| crystal | theory | shortest distance across [Å] | interface dipole [eV] |
|---|---|---|---|
| PbS(100) on ZnGa2O4(100) | r2SCAN+rVV10 | 2.23 | -1.36 |